DFT results

Q: What does r2SCAN with HSE06 band edges give for Zn vacancy in Hg2ZnS3 (Cmc21) (in the growth that favours it most) (remark: further charges may be stable)?
A: The formation energy in the -2 charge state with the Fermi level at the valence band maximum is 3.00 eV.

Q: What does r2SCAN with HSE06 band edges give for Li on Mg's site in chalcopyrite MgSiAs2 (I-42d) (in the growth that favours it most)?
A: The formation energy in the 0 charge state with the Fermi level at the valence band maximum is 1.21 eV and the formation energy in the -1 charge state with the Fermi level at the valence band maximum is 1.25 eV.

Q: What does r2SCAN with HSE06 band edges give for Zn vacancy in Mg3ZnO4 (Cm) (in the growth that favours it most)?
A: The formation energy in the +2 charge state with the Fermi level at the valence band maximum is 3.64 eV, the formation energy in the +1 charge state with the Fermi level at the valence band maximum is 4.27 eV, the formation energy in the -1 charge state with the Fermi level at the valence band maximum is 5.62 eV and the formation energy in the -2 charge state with the Fermi level at the valence band maximum is 8.36 eV.

Task: estimate the r2SCAN with HSE06 band edges result for a F substitutional on O in Ca1 Mo1 O6 Sr2 (#14) (Wyckoff 4e, fractional coordinates (0.36, 0.23, 0.05), defect formation energy minimized over allowed chemical potentials) (remark: further charges may be stable).
Answer: formation energy in the +1 charge state with the Fermi level at the valence band maximum -3.03 eV and formation energy in the 0 charge state with the Fermi level at the valence band maximum 0.01 eV

Q: What does r2SCAN with HSE06 band edges give for a vacant Zn site in Ag1 Ga1 O4 Zn2 (#121) (chemical potentials set by the host's decomposition products)?
A: The formation energy in the -2 charge state with the Fermi level at the valence band maximum is 4.84 eV.

Task: estimate the r2SCAN with HSE06 band edges result for a P substitutional on Si in O9 Si3 Sn1 Sr1 (#188) (defect formation energy minimized over growth conditions).
Answer: formation energy in the +1 charge state with the Fermi level at the valence band maximum -2.45 eV and formation energy in the -1 charge state with the Fermi level at the valence band maximum 7.40 eV

Task: estimate the r2SCAN+rVV10 with HSE06 band edges result for Tm on Bi's site in TlBiTe2 (R-3m) (in the growth that favours it most).
Answer: formation energy in the 0 charge state with the Fermi level at the valence band maximum 0.01 eV

Q: What does r2SCAN+rVV10 with HSE06 band edges give for a vacant O site in AgVO3·H2O (#62) (4c position, (x, y, z) = (0.45, 0.25, 0.84), growth chemical potentials minimizing the defect's E_form)?
A: The formation energy in the +2 charge state with the Fermi level at the valence band maximum is -1.02 eV, the formation energy in the +1 charge state with the Fermi level at the valence band maximum is 0.35 eV, the formation energy in the 0 charge state with the Fermi level at the valence band maximum is 2.10 eV, the formation energy in the -1 charge state with the Fermi level at the valence band maximum is 4.15 eV and the formation energy in the -2 charge state with the Fermi level at the valence band maximum is 7.22 eV.

Task: estimate the r2SCAN with HSE06 band edges result for interstitial O in WSb2O6 (P-1) (in the growth that favours it most) (remark: further charges may be stable).
Answer: formation energy in the +2 charge state with the Fermi level at the valence band maximum 0.99 eV, formation energy in the +1 charge state with the Fermi level at the valence band maximum 1.65 eV, formation energy in the 0 charge state with the Fermi level at the valence band maximum 2.28 eV, formation energy in the -1 charge state with the Fermi level at the valence band maximum 4.49 eV and formation energy in the -2 charge state with the Fermi level at the valence band maximum 6.25 eV

Task: estimate the r2SCAN with HSE06 band edges result for F on O's site in Ca3MgO4 (Cmmm) (site 4i at 0 0.26 0, in the growth that favours it most) (remark: further charges may be stable).
Answer: formation energy in the +1 charge state with the Fermi level at the valence band maximum -3.67 eV and formation energy in the -1 charge state with the Fermi level at the valence band maximum 7.98 eV

Q: What does r2SCAN with HSE06 band edges give for a Mg substitutional on Sc in O6 Sc2 Te1 (#136) (defect formation energy minimized over growth conditions) (remark: further charges may be stable)?
A: The formation energy in the 0 charge state with the Fermi level at the valence band maximum is 1.52 eV and the formation energy in the -1 charge state with the Fermi level at the valence band maximum is 2.33 eV.

Task: estimate the r2SCAN+rVV10 with HSE06 band edges result for O on As's site in MgCdGe2As4 (I-4) (in the growth that favours it most).
Answer: formation energy in the +1 charge state with the Fermi level at the valence band maximum 2.92 eV, formation energy in the 0 charge state with the Fermi level at the valence band maximum 3.20 eV and formation energy in the -1 charge state with the Fermi level at the valence band maximum 3.74 eV

Q: What does r2SCAN with HSE06 band edges give for a vacant vanadium site in Ag2 As1 O6 V1 (#2) (defect formation energy minimized over growth conditions)?
A: The formation energy in the -5 charge state with the Fermi level at the valence band maximum is 14.00 eV.

Q: What does r2SCAN with HSE06 band edges give for a vacant N site in Ca3 Ga2 N4 (#15) (8f (0.12, 0.33, 0.02), growth conditions giving the lowest defect formation energy) (remark: further charges may be stable)?
A: The formation energy in the +3 charge state with the Fermi level at the valence band maximum is -1.03 eV, the formation energy in the +2 charge state with the Fermi level at the valence band maximum is -0.85 eV, the formation energy in the +1 charge state with the Fermi level at the valence band maximum is -0.35 eV, the formation energy in the 0 charge state with the Fermi level at the valence band maximum is 2.26 eV, the formation energy in the -1 charge state with the Fermi level at the valence band maximum is 4.65 eV and the formation energy in the -2 charge state with the Fermi level at the valence band maximum is 7.86 eV.

Q: What does r2SCAN with HSE06 band edges give for a Cd-on-S antisite in Cd2 Mg1 S3 (#44) (Wyckoff position 2b at (0, 0.5, 0.27), most favourable chemical potential limit for the defect)?
A: The formation energy in the +3 charge state with the Fermi level at the valence band maximum is -0.98 eV and the formation energy in the +2 charge state with the Fermi level at the valence band maximum is -0.72 eV.

Q: What does r2SCAN with HSE06 band edges give for a C substitutional on As in orthorhombic antiperovskite Ca3AsN (defect formation energy minimized over growth conditions)?
A: The formation energy in the +1 charge state with the Fermi level at the valence band maximum is 2.58 eV, the formation energy in the 0 charge state with the Fermi level at the valence band maximum is 2.69 eV and the formation energy in the -1 charge state with the Fermi level at the valence band maximum is 3.27 eV.

Task: estimate the r2SCAN with HSE06 band edges result for a vacant Sr site in O16 Sr2 Zr7 (#148) (defect formation energy minimized over growth conditions) (remark: further charges may be stable).
Answer: formation energy in the +1 charge state with the Fermi level at the valence band maximum 2.44 eV, formation energy in the 0 charge state with the Fermi level at the valence band maximum 3.78 eV and formation energy in the -2 charge state with the Fermi level at the valence band maximum 6.27 eV

Q: What does r2SCAN with HSE06 band edges give for Ag on Ta's site in AgTaO3 (R-3c) (in equilibrium with the phases into which the crystal would decompose)?
A: The formation energy in the -3 charge state with the Fermi level at the valence band maximum is 6.64 eV.

Q: What does r2SCAN with HSE06 band edges give for a native Mg interstitial in Mg3 O6 Te1 (#148) (defect formation energy minimized over growth conditions) (remark: further charges may be stable)?
A: The formation energy in the +2 charge state with the Fermi level at the valence band maximum is -2.70 eV, the formation energy in the +1 charge state with the Fermi level at the valence band maximum is 1.46 eV and the formation energy in the 0 charge state with the Fermi level at the valence band maximum is 5.62 eV.

Task: estimate the r2SCAN with HSE06 band edges result for a Li substitutional on Sr in Ca3 Hf4 O12 Sr1 (#6) (defect formation energy minimized over growth conditions) (remark: further charges may be stable).
Answer: formation energy in the +1 charge state with the Fermi level at the valence band maximum 1.63 eV, formation energy in the 0 charge state with the Fermi level at the valence band maximum 1.92 eV and formation energy in the -1 charge state with the Fermi level at the valence band maximum 2.83 eV

Task: estimate the r2SCAN+rVV10 with HSE06 band edges result for a N substitutional on S in In2 S4 Sr1 (#70) (Wyckoff position 32h (0.01, 0.0, 0.16), at the chemical potential limit most favourable to the defect).
Answer: formation energy in the +3 charge state with the Fermi level at the valence band maximum 2.55 eV, formation energy in the +2 charge state with the Fermi level at the valence band maximum 2.31 eV, formation energy in the +1 charge state with the Fermi level at the valence band maximum 3.47 eV, formation energy in the 0 charge state with the Fermi level at the valence band maximum 3.23 eV and formation energy in the -1 charge state with the Fermi level at the valence band maximum 4.41 eV

Q: What does r2SCAN with HSE06 band edges give for a vacant S site in enargite-type Cu3SbS4 (2a position (0, 0.18, 0.64), optimal growth conditions for forming this defect) (remark: further charges may be stable)?
A: The formation energy in the 0 charge state with the Fermi level at the valence band maximum is 0.73 eV.

Task: estimate the r2SCAN+rVV10 with HSE06 band edges result for a Se-on-S antisite in ordered BaSe0.25S0.75 (#65) (Wyckoff 4e, fractional coordinates (0.25, 0.25, 0), defect formation energy minimized over allowed chemical potentials).
Answer: formation energy in the +2 charge state with the Fermi level at the valence band maximum 0.77 eV, formation energy in the +1 charge state with the Fermi level at the valence band maximum -0.04 eV and formation energy in the 0 charge state with the Fermi level at the valence band maximum 0.19 eV

Q: What does r2SCAN with HSE06 band edges give for Se on S's site in Zn4SeS3 (R3m) (site 3a at 0 0 0.06, in the growth that favours it most)?
A: The formation energy in the 0 charge state with the Fermi level at the valence band maximum is 0.02 eV.